First-principles data

Task: estimate the BLYP result for CdNi₂O₄ in I4₁/a, tetragonal.
Answer: total magnetic moment 1.99 μB per formula unit

Task: estimate the WC result for V₂CoNi₃Sn₂ in Pn3̄m, cubic (remark: another spin order may be lower).
Answer: total magnetic moment 2.65 μB per formula unit

Q: What does DFT (PBE) give for Sr₂ZnReO₆ in Fm3̄m, cubic (remark: another spin order may be lower)?
A: The total magnetic moment is 1.00 μB per formula unit.

Task: estimate the PBE+U result for MgFeGaO₄ in Ccc2, orthorhombic.
Answer: total magnetic moment 0.00 μB per formula unit

Task: estimate the HLE17 result for rutile VO₂ in P4₂/mnm, tetragonal.
Answer: total magnetic moment 1.00 μB per formula unit

Task: estimate the r2SCAN+U result for MnFeF6 in P-421m.
Answer: total magnetic moment 0.00 μB per formula unit

Task: estimate the DFT (r2SCAN) result for Cs2AgF5 in P4/mmm.
Answer: total magnetic moment 0.00 μB per formula unit

Q: What does DFT (r2SCAN) give for LaF in P3̄m1, trigonal?
A: The total magnetic moment is 0.00 μB per formula unit.

Q: What does r2SCAN+rVV10 give for KHS3 in P21?
A: The total magnetic moment is 0.00 μB per formula unit.

Q: What does hybrid DFT (HSE06) give for Li2NiW2O8 in P-1 (remark: other calculations of this phase find no net moment)?
A: The total magnetic moment is 2.00 μB per formula unit.

Q: What does vdW-DF-cx give for AsTe in P21/c?
A: The total magnetic moment is 0.00 μB per formula unit.

Task: estimate the DFT (LDA) result for HfTa₂N in P4/nmm, tetragonal.
Answer: total magnetic moment 0.00 μB per formula unit

Task: estimate the rev-vdW-DF2 result for Ti₃Te₄ in R3̄m, rhombohedral (remark: other calculations of this phase find no net moment).
Answer: total magnetic moment 2.66 μB per formula unit

Task: estimate the DFT (PBEsol) result for MgHg4 in Im-3m.
Answer: total magnetic moment 0.00 μB per formula unit

Q: What does DFT (r2SCAN) give for Fe4Ir in R-3m?
A: The total magnetic moment is 12.14 μB per formula unit.

Task: estimate the r2SCANh result for ZnCdCu₂F₈ in Cmme, orthorhombic (remark: another spin order may be lower).
Answer: total magnetic moment 2.00 μB per formula unit

Task: estimate the DFT (r2SCAN) result for Mg₂Ga₂O₃ in P3̄m1, trigonal.
Answer: total magnetic moment 0.00 μB per formula unit

Q: What does DFT (PBE) give for CrH2 in Fm-3m (remark: not the ground state; doubtful)?
A: The total magnetic moment is 0.98 μB per formula unit.

Q: What does DFT (r2SCAN) give for cubic perovskite AgMgF₃?
A: The total magnetic moment is 0.00 μB per formula unit.

Task: estimate the DFT (LDA) result for RhCo₁₁ in Pmm2, orthorhombic (remark: another spin order may be lower).
Answer: total magnetic moment 17.50 μB per formula unit

Q: What does DFT (r2SCAN) give for Co₅B₂P in I4/mcm, tetragonal?
A: The total magnetic moment is 5.77 μB per formula unit.

Task: estimate the DFT (r2SCAN) result for Tb₅Fe₁₂As₇ in P4/mmm, tetragonal (remark: 4f moments left out; the magnetic order is undecided).
Answer: total magnetic moment 31.87 μB per formula unit

Task: estimate the hybrid DFT (HSE06) result for KSmO₂ in R3̄m, rhombohedral (remark: 4f moments left out).
Answer: total magnetic moment 0.00 μB per formula unit

Task: estimate the r2SCAN+rVV10 result for ZrNbMn₄ in P3̄m1, trigonal (remark: another spin order may be lower).
Answer: total magnetic moment 9.95 μB per formula unit

Task: estimate the DFT (r2SCAN) result for Mo4Zn5Ga5 in Cmmm.
Answer: total magnetic moment 0.00 μB per formula unit

Q: What does r2SCAN+rVV10 give for Hf(TeO₃)₂ in P2₁, monoclinic?
A: The total magnetic moment is 0.00 μB per formula unit.

Task: estimate the r2SCAN+rVV10 result for trigonal FeGa₂S₄.
Answer: total magnetic moment 0.00 μB per formula unit

Q: What does r2SCAN+SOC give for CaNiO3 in Pm-3m (remark: doubtful; another spin order may be lower)?
A: The total magnetic moment is 0.70 μB per formula unit.

Q: What does r2SCAN+rVV10 give for TlBi2CuSe4 in R3m?
A: The total magnetic moment is 0.00 μB per formula unit.

Task: estimate the DFT (r2SCAN) result for Sc₉GaAl₂ in P4/mmm, tetragonal.
Answer: total magnetic moment 5.42 μB per formula unit

Task: estimate the DFT (r2SCAN) result for Ca₂PdPt₂Be in C2/m, monoclinic.
Answer: total magnetic moment 0.00 μB per formula unit

Task: estimate the DFT (r2SCAN) result for SrYPd in P2₁/c, monoclinic.
Answer: total magnetic moment 0.31 μB per formula unit